{"formula": "monoclinic Mn5Nb4Li6H30", "sg": "No. 12", "xc": "DFT (r2SCAN)", "remark": "the magnetic order is undecided", "total magnetic moment [μB/formula unit]": 1.00}
{"formula": "trigonal PuFeSrO6", "sg": "No. 163", "xc": "r2SCAN+U", "total magnetic moment [μB per formula unit]": 6.00}
{"formula": "tetragonal Ru2YbGe2", "sg": "No. 139", "xc": "DFT (r2SCAN)", "magnetic moment [μB/formula unit]": 0.00}
{"formula": "CdFe4V2O12", "sg": "P63/mmc", "xc": "r2SCAN+U", "total spin moment [μB per formula unit]": 0.00}